Calculated properties

Compound & Symmetry & Case & Functional & Remark & Result \\
\hline
orthorhombic Gd$_{4}$Mo$_{4}$O$_{11}$ & Pbam, #55 & - & r2SCAN+U & - & shear modulus μ 58.6 GPa; Young's modulus (Y) 153 GPa; Poisson ratio 0.31; density 7.65 g/cm^3; bulk modulus of elasticity 132 GPa; universal anisotropy index A^U 0.43 \\
MnCr2NbO8 & Cmmm & - & HSE06 & - & maximum absolute site-projected moment within Mn spheres 2.57 Bohr magnetons; maximum absolute site-projected moment within Cr spheres 2.15 Bohr magnetons; maximum absolute site-projected moment within O spheres 0.37 Bohr magnetons \\
TaN(10$\bar{1}$0) (P$\bar{6}$m2)/TiN(100) (Fm$\bar{3}$m) interface & - & - & r2SCAN+rVV10 & - & ideal work of separation (W$_{sep}$) 3.73 J/m2; shortest nearest-neighbour distance across the interface 2.01 Å; contact potential difference 2.61 eV \\
FeRh4Si2 & R-3m & - & PBEsol & - & majority-spin plasma energy 3.8 eV; Fermi-level DOS of majority-spin electrons 0.18 per eV per atom; λ$_{ep}$ for majority-spin carriers 0.14; electron–phonon transport coupling constant λ$_{tr}$ for majority-spin carriers 0.15; Drude plasma energy ħω_p in the minority-spin channel 0.80 eV; minority-spin DOS at E$_{F}$ 0.027 per eV per atom \\
trigonal Cs$_{3}$Na$_{2}$HgF$_{9}$ & P$\bar{3}$m1, #164 & - & HSE06 & - & maximum absolute site-projected moment within Hg spheres 0.55 Bohr magnetons; maximum absolute site-projected moment within F spheres 0.24 Bohr magnetons \\
tetragonal La$_{2}$MgCo & P4/mmm, #123 & - & r2SCAN & - & absorptive part of the interband relative permittivity at 3 eV 10; absorptive part of the interband relative permittivity at 5 eV 5.0 \\
tetragonal Ba$_{4}$Pd$_{2}$Au & I$\bar{4}$2d, #122 & - & r2SCAN & - & absorptive part of the interband relative permittivity at 3 eV 8.6; absorptive part of the interband relative permittivity at 5 eV 4.2 \\
tetragonal BeSnSb$_{2}$ & I$\bar{4}$2d, #122 & - & r2SCAN + spin-orbit coupling & The undoped crystal's own electrons and holes change the coefficient by 10 μV/K or more up to 10¹⁹ per cm³ at 300 K, up to 10¹⁹ at 600 K and up to 10²⁰ at 900 K, and the second set's often at heavier doping and lower temperature too. Those values hang on the gap, and on giving electrons and holes the same relaxation time. r2SCAN usually makes a gap too narrow. HSE06 gives these bands a gap of 0.37 eV & intrinsic electrical conductivity divided by the relaxation time at 300 K 0.32 ×10¹⁸ per Ω m s; intrinsic electrical conductivity divided by the relaxation time at 600 K 1.7 ×10¹⁸ per Ω m s; intrinsic electrical conductivity divided by the relaxation time at 900 K 4.1 ×10¹⁸ per Ω m s \\
rhombohedral Pd$_{4}$InAl$_{3}$ & R3, #146 & - & r2SCAN & - & calculated VBM–CBM gap 0.00 eV \\
tetragonal Rb$_{2}$HgF$_{4}$ & I4/mmm, #139 & - & HSE06 & - & calculated smallest valence-to-conduction band separation at the same k-point 5.23 eV; calculated band gap with SOC 3.50 eV; calculated min. direct gap (incl. SOC) 5.11 eV \\
monoclinic Ba$_{2}$Ti$_{4}$O$_{9}$F$_{2}$ & C2/m, #12 & Cl$_{O}$ center, Wyckoff position 2a (0, 0, 0) & HSE06 & further charges may be stable & donor level (1+/0) above E$_{v}$ 3.71 eV; donor level (1+/0) below E$_{c}$ 0.41 eV \\
(320)-oriented orthorhombic CdBeSe$_{2}$ surface & Pna2$_{1}$, #33 & - & r2SCAN & - & E$_{surf}$ 0.37 J/m2 \\
orthorhombic BiNiB$_{3}$O$_{7}$ & Aem2, #39 & for T = 600 K & r2SCAN+U & - & 50% thermal conductivity accumulation frequency 70 cm-1; 90% thermal conductivity accumulation frequency 613 cm-1 \\
LiEuGdS3 & C2/m & - & r2SCAN & - & E$_{f}$ -2.20 eV per atom \\
rhombohedral Na$_{4}$Y$_{3}$ScTe$_{8}$ & R$\bar{3}$m, #166 & - & r2SCAN+rVV10 & - & occupied Te 5p band center relative to the valence band maximum -1.94 eV \\
rhombohedral Sr$_{2}$Pt$_{3}$Sn & R$\bar{3}$m, #166 & - & r2SCAN & - & platinum 5d occupation number per atom 9.2; platinum 5d band centre (filled states only, Fermi level at zero) -3.21 eV; tin 5s occupation number per atom 1.5; tin 5s band centre (filled states only, Fermi level at zero) -8.07 eV; tin 5p occupation number per atom 3.1; tin 5p band centre (filled states only, Fermi level at zero) -3.50 eV \\
Ti3TaC2N2 & R-3m & - & r2SCAN & - & unscreened Drude ħω_p 6.67 eV; lowest principal unscreened plasma frequency 6.54 eV; lowest-energy plasmon 17.11 eV; plasmonic quality factor −ε$_{1}$/ε$_{2}$ at 633 nm 0.39; absorptance averaged over the solar spectrum in the opaque limit 38 %; light transmittance τ$_{v}$ of a 10 nm layer 56 % \\
cubic Be$_{5}$Fe & F$\bar{4}$3m, #216 & ε_[001] = +3%, uniaxial & PBEsol & - & density of states N(E) averaged over approximately E$_{F}$ ± 0.2 eV 0.545 states/eV per atom; electron spin polarization in an energy window around E$_{F}$ -58.95 %; largest single-site spin moment (m$_{max}$) 1.319 Bohr magnetons; magnetocrystalline anisotropy energy (MAE, easy axis positive) 0.013 meV per atom; magnetocrystalline anisotropy energy density (positive for an easy axis) 0.247 MJ/m³; μ$_{orb}$ of the most magnetic element 0.107 Bohr magnetons \\
La4NiS7 & C2/m & - & r2SCAN & - & shortest Ni–S distance 2.22 Å; shortest La–S distance 2.74 Å \\
Mg2TaO3 & P-3m1 & - & r2SCAN & - & lattice parameter a 2.896 Å; unit-cell edge length c 8.015 Å; density 7.920 g/cm^3; mean nearest-neighbor separation 2.095 Å \\
CaPd4Pt2 & I4/mmm & - & r2SCAN & - & Ca 3d PDOS at E$_{F}$ (states/eV/Ca atom) 0.086; Pd 4d PDOS at E$_{F}$ (states/eV/Pd atom) 0.89; Pt 5d PDOS at E$_{F}$ (states/eV/Pt atom) 1.27 \\
orthorhombic Ti$_{2}$MnFeRuCu & Pmm2, #25 & - & r2SCAN & the magnetic order is undecided & maximum on-site magnetic moment 3.60 Bohr magnetons; net magnetization 0.13 T; magnitude of the spin polarization at the Fermi level 10 %; energy of the lowest non-ferromagnetic order relative to the ferromagnetic state -34 meV per magnetic atom \\
tetragonal AgMg$_{2}$InTe$_{4}$ & I$\bar{4}$2m, #121 & - & PBEsol, with HSE06's band energies & - & percentage of n-type resistivity due to acoustic-phonon scattering, rounded to the nearest 5% 0.00 %; electron momentum relaxation time 75 fs; electron mobility along the highest-mobility axis (full matrix elements) 830 cm² V⁻¹ s⁻¹; absolute value of the Seebeck coefficient S at n = 10¹⁸ cm⁻³ (n-type, same model) 240 uV/K; electron density-of-states effective mass (HSE06) 0.16 m_0; electron mobility perpendicular to the c axis in a tetragonal, trigonal or hexagonal crystal 830 cm² V⁻¹ s⁻¹ \\
monoclinic InSbSe & Pm, #6 & V$_{Se}$ center, 1b site (0.08, 0.5, 0.81), under growth conditions most favorable to the defect & r2SCAN+rVV10 with HSE06 band edges & - & defect formation energy at mid-gap 1.38 eV \\
rhombohedral ScTi$_{6}$Sn$_{4}$ & R$\bar{3}$m, #166 & - & r2SCAN & - & minimum Ti–Ti interatomic distance 2.80 Å; shortest Sc–Sn distance 2.84 Å; shortest Ti–Sn distance 2.88 Å \\
monoclinic V$_{2}$MnSn$_{5}$Si & C2, #5 & - & PBEsol+DMFT & - & long-time d-shell moment in the paramagnet (maximum over sites) 2.055 Bohr magnetons; largest equal-time local magnetic moment of any d shell 2.751 Bohr magnetons \\
hexagonal Ca$_{3}$IrAl$_{3}$Ge$_{2}$ & P$\bar{6}$2m, #189 & - & r2SCAN & - & absorptive part ε$_{2}$ of the interband dielectric function averaged from 800 to 2500 nm 14 \\
tetragonal Nb$_{2}$GaSb$_{3}$ & P$\bar{4}$m2, #115 & - & HSE06 & - & lowest optical phonon frequency at Γ (imaginary shown as negative) 93.29 cm-1 \\
rhombohedral Ni$_{4}$As$_{3}$Se$_{5}$ & R3, #146 & - & r2SCAN & - & bulk modulus B 90 GPa \\
GaN channel with an a-Al$_{0.8}$Ba$_{0.2}$O$_{0.85}$N$_{0.37}$ dielectric & - & - & r2SCAN with hybrid band edges & a learned potential made the glass & valence band step from Al$_{0.8}$Ba$_{0.2}$O$_{0.85}$N$_{0.37}$ to GaN -0.107 eV \\
monoclinic Cs$_{2}$Tm$_{2}$HfTe$_{6}$ & C2/m, #12 & - & r2SCAN+rVV10 shifted to the HSE06 gap & 4f levels left out & calculated optical absorption onset relative to E$_{g}$ 0.69 eV; photon energy at which the direct absorption coefficient reaches 10 μm⁻¹ 2.32 eV; α$_{dir}$(589 nm) 0.92 per μm; maximum theoretical PV efficiency for a 0.5-micrometer-thick absorber (direct absorption only) 13.1 % \\
monoclinic Ca$_{2}$GaSnN$_{3}$ & Cm, #8 & - & r2SCAN & - & magnetization M 0.00 Bohr magnetons per atom \\